DFT results

Within PBE, distrontium copper trioxide (Immm) (remark: doubtful: it includes the strain energy of another functional's geometry) is found to have an E_form of -2.06 eV atom⁻¹.